DFT results

| formula | space group | functional | non-SOC r2SCAN band gap [eV] |
|---|---|---|---|
| SrV2O6 | P-31m | DFT-r2SCAN | 1.93 |
| CsAuTe3 | C2/c | DFT-r2SCAN | 0.88 |
| KTl2AsBr6 | R-3 | DFT-r2SCAN | 3.15 |
| TlSi3BO8 | P-1 | DFT-r2SCAN | 4.81 |
| Cs2Mo2O5(HAsO4)2·H2O | P-1 | DFT-r2SCAN | 3.84 |
| K3Na3PbCl8 | R-3m | DFT-r2SCAN | 4.45 |
| KCaBeCl5 | C2/c | DFT-r2SCAN | 6.38 |
| normal spinel Mg2SnO4 | Fd-3m | DFT-r2SCAN | 2.73 |
| C2H10AlB5N2O10 | Pc | DFT-r2SCAN | 6.05 |
| C11H14N4O7 | P-1 | DFT-r2SCAN | 2.07 |
| Tl2ZrI4Cl2 | C2/m | DFT-r2SCAN | 1.98 |
| CaB12C2 | Imma | DFT-r2SCAN | 1.63 |